First-principles data

| compound | space group | theory | voltage for the loosest Na atom [V] | volume that the loosest Na atom takes up [Å³] | binding energy of the loosest Na atom [eV] | change of the cell's net moment with one Na atom removed [μB] | voltage at which the first Na leaves [V] |
|---|---|---|---|---|---|---|---|
| sodium orthoniobate (Na3NbO4) | C2/m | r2SCAN | 4.29 | -4.1 | 4.29 | 1 | 4.29 |